r2SCAN+rVV10 gives CsTl$_{2}$CdCl$_{5}$ in I4/mcm a formation energy of -1.5 eV/atom.
r2SCAN gives LiPm$_{2}$OsO$_{6}$ in P2$_{1}$/c a nearest neighbours (Os–O) of 1.96 Å, a nearest neighbours (Li–O) of 2.05 Å and a nearest neighbours (Pm–O) of 2.33 Å.
r2SCAN+rVV10 gives SrSbS$_{2}$I in P2$_{1}$/m a mean Bader basin volume (Sr) of 20.1 Å³, a mean Bader basin volume (Sb) of 27.5 Å³, a mean Bader basin volume (S) of 30.3 Å³ and a mean Bader basin volume (I) of 55.2 Å³.
PBEsol predicts that MnPtCoGe in F-43m has a net magnetic moment of 1.3 μB/atom.
r2SCAN+SOC predicts that AlAsS$_{3}$ in C2/m (remark: The undoped crystal's own electrons and holes change the coefficient by 10 μV/K or more up to 10¹⁸ per cm³ at 900 K, and the second set's often at heavier doping and lower temperature too. Those values hang on the gap, and on giving electrons and holes the same relaxation time. r2SCAN usually makes a gap too narrow. HSE06 gives these bands a gap of 1.98 eV) has a undoped Seebeck coefficient (best conducting, 900 K) of -584 μV/K, a undoped Seebeck coefficient (second, 900 K) of 246 μV/K and a undoped Seebeck coefficient (third, 900 K) of -93 μV/K.
r2SCAN gives La$_{2}$IrZn$_{3}$ in Cm a mean Bader basin volume (La) of 22.5 Å³, a mean Bader basin volume (Ir) of 26.9 Å³ and a mean Bader basin volume (Zn) of 19.0 Å³.
r2SCAN gives Ti$_{5}$Ta$_{2}$Pd in Fmm2 a Curie Weiss temperature of 13 K.
r2SCAN+rVV10 gives (NH$_{4}$)$_{2}$PO$_{3}$F in Pna2$_{1}$ a hole mass (along b) of 4.3 m_e and a hole mass (along c) of 11 m_e.
r2SCAN+rVV10 predicts that YInSeS in R3m has a rms displacement at 298 K (S, c) of 0.114 Å and a rms displacement at 298 K (S, perpendicular to c) of 0.110 Å.
PBEsol gives ordered Hg$_{0.5}$Cd$_{0.5}$Te in Pmc2$_{1}$ a formation energy of -0.3 eV/atom.
r2SCAN predicts that ScW$_{2}$Fe$_{9}$ in R$\bar{3}$m has a states at the Fermi level of 0.55 per eV per atom.
r2SCAN+SOC predicts that BaCuScSe$_{3}$ in Cmcm (remark: The undoped crystal's own electrons and holes change the coefficient by 10 μV/K or more up to 10¹⁸ per cm³ at 900 K, and the second set's often at heavier doping and lower temperature too. Those values hang on the gap, and on giving electrons and holes the same relaxation time. r2SCAN usually makes a gap too narrow. HSE06 gives these bands a gap of 1.37 eV) has a undoped Seebeck coefficient (600 K) of -9 μV/K and a undoped Seebeck coefficient (900 K) of -41 μV/K.
r2SCAN predicts that PtAu$_{3}$Ga$_{8}$ in Pm$\bar{3}$m has a density of 10.00 g/cm³, an energy above competing phases of -6 meV/atom, a cohesive energy of 3.54 eV/atom and a states at Fermi level of 0.29 per eV per atom.
r2SCAN gives Pd$_{2}$CuZn$_{3}$ in P4/mmm a states at the Fermi level per eV per atom of its element (Pd 4d) of 0.16, a states at the Fermi level per eV per atom of its element (Cu 3d) of 0.076 and a states at the Fermi level per eV per atom of its element (Zn 3d) of 0.007.
PBEsol gives rhombohedral perovskite KNbO$_{3}$ a static dielectric constant of 44. When KNbO3 (perovskite, Amm2) is measured, the static permittivity is 700 (298 K).
PET-OMAD-S (machine-learned potential) gives HfZrGe$_{2}$Se$_{8}$ in I$\bar{4}$ a shear modulus (Hill average) of 29.28 GPa, a Young's modulus (Hill average) of 78.38 GPa, an elastic constant C11 of 133.0 GPa, an elastic constant C12 of 58.58 GPa, an elastic constant C13 of 54.75 GPa and an elastic constant C33 of 125.6 GPa.
HSE06+SOC gives electrons in CuCd2GaS4 in Cm a Seebeck coefficient at 300 K (doping 1e+18 per cm³) of -283 μV/K, a Seebeck coefficient at 300 K (doping 1e+19 per cm³) of -115 μV/K and a Seebeck coefficient at 300 K (doping 1e+20 per cm³) of -33 μV/K.
r2SCAN with HSE06 band edges predicts that La$_\text{Ba}$ in BaGe$_{4}$O$_{9}$ in P321 (remark: further charges may be stable; The perfect crystal gains by a distortion that a defect or a carrier set off in another calculation, so it is probably unstable at 0 K, and these numbers are for the undistorted form) has a unpaired electrons (charge +1) of 0.00 and a unpaired electrons (charge 0) of 1.
r2SCAN with HSE06 band edges gives V$_\text{O}$ in Sn(SeO$_{3}$)$_{2}$ in P2$_{1}$/c (4e site, x = 0.28, y = 0.16, z = 0.2, in the growth limit that most favours the defect) a formation energy with Fermi level at valence band top (charge +2) of -2.15 eV, a formation energy with Fermi level at valence band top (charge +1) of -0.40 eV, a formation energy with Fermi level at valence band top (charge 0) of 1.69 eV, a formation energy with Fermi level at valence band top (charge -1) of 5.52 eV and a formation energy with Fermi level at valence band top (charge -2) of 9.49 eV.
r2SCAN gives CaAlGe$_{2}$ in P$\bar{3}$m1 a density of 4.00 g/cm³, an energy above competing phases of 14 meV/atom, a cohesive energy of 3.86 eV/atom and a states at Fermi level of 0.07 per eV per atom.
r2SCAN+rVV10 gives C$_{4}$H$_{4}$O$_{4}$ in Pc a highest phonon frequency of 3172 cm-1, a highest longitudinal phonon frequency at gamma of 3172 cm-1, a mean phonon frequency of 1020 cm-1, a Debye temperature of the mean phonon frequency of 1958 K, a widest phonon gap of 788 cm-1 and a zero point energy of 189.8 meV/atom.
Hartree-Fock gives AgMnInS3 in P1 (+1% biaxial strain in the (001) plane) a volume of 27 Å³/atom.
HSE12s predicts that a two-dimensional structure of ordered W$_{0.5}$Mo$_{0.5}$O$_{3}$ has a mean electron effective mass of 0.52 m_e.
GFN1-xTB (tight binding) predicts that WTi2SnS8 in C2/m has a density of states within about 0.4 eV of the Fermi level of 0.743 states/eV per atom.
r2SCAN with HSE06 band edges predicts that Ni$_\text{Ca}$ in CaAg$_{2}$O$_{4}$ in I4$_{1}$/a (reservoirs: phases into which the host would decompose) has a formation energy with Fermi level at valence band top (charge +1) of 1.28 eV and a formation energy with Fermi level at valence band top (charge 0) of 2.38 eV.
r2SCAN+SOC gives holes in Cu$_{3}$NbO$_{4}$ in I$\bar{4}$2m (remark: The undoped crystal's own electrons and holes change the coefficient by 10 μV/K or more up to 10²¹ per cm³ at 300 K, up to 10²¹ at 600 K and up to 10²¹ at 900 K, and the second set's often at heavier doping and lower temperature too. Those values, of which some even have their sign reversed, hang on the overlap, and on giving electrons and holes the same relaxation time. r2SCAN can close a real gap. HSE06 gives these bands a gap of 1.35 eV) a Seebeck coefficient at 300 K (doping 1e+18 per cm³) of -38 μV/K, a Seebeck coefficient at 300 K (doping 1e+19 per cm³) of -33 μV/K, a Seebeck coefficient at 300 K (doping 1e+20 per cm³) of 33 μV/K and a Seebeck coefficient at 300 K (doping 1e+21 per cm³) of 135 μV/K.
r2SCAN+SOC gives holes in ordered Mg$_{0.75}$Zn$_{0.25}$O in Pmmm a Seebeck coefficient at 900 K (doping 1e+18 per cm³) of 795 μV/K, a Seebeck coefficient at 900 K (doping 1e+19 per cm³) of 597 μV/K, a Seebeck coefficient at 900 K (doping 1e+20 per cm³) of 399 μV/K and a Seebeck coefficient at 900 K (doping 1e+21 per cm³) of 210 μV/K.
r2SCAN gives SrAu$_{2}$O$_{4}$ in I4$_{1}$/a (T/K = 600) a lattice thermal conductivity of 6.9 W/(m K), an isotopically pure lattice thermal conductivity of 6.9 W/(m K), a lattice thermal conductivity in 100 nm grains of 4.7 W/(m K), a lattice thermal diffusivity of 2.5 mm²/s, an isochoric heat capacity of 2.76 MJ/(m³ K) and a heat capacity weighted anharmonic linewidth percent of frequency of 2.1.
PBEsol predicts that the (100) facet of CsAuClF$_{2}$ in C2/m (t$_{film}$ = 9.4 Å) has a surface electron affinity of 4.8 eV.
the study of a defect (r2SCAN, along one configuration coordinate) gives W on Cu's site in Cu2ZnGeTeS3 in Cm a width of the defect's emission band at half its height, at 300 K of 0.19 eV and a defect's Huang-Rhys factor of 5.2.
HSE06+D3(BJ) gives Sr$_{2}$H$_{4}$SeS$_{3}$ in Cm (-2% uniaxial strain parallel to [001]) a lowest optical phonon at the zone centre (negative if imaginary) of 20.09 cm⁻¹.
r2SCAN gives Sr$_{3}$VO$_{6}$ in Cmc2$_{1}$ a rms displacement along one axis at 0 K (Sr) of 0.043 Å, a rms displacement along one axis at 0 K (V) of 0.041 Å and a rms displacement along one axis at 0 K (O) of 0.064 Å.